Simulation summary

crystal; symmetry; method; distance from cadmium to the closest atom in its first coordination shell [Å]; first-shell Cd bond distance (max.) [Å]
ordered Mg0.25Hg0.25Zn0.25Cd0.25Te; Cm, monoclinic; hybrid DFT (HSE06); 2.810; 2.838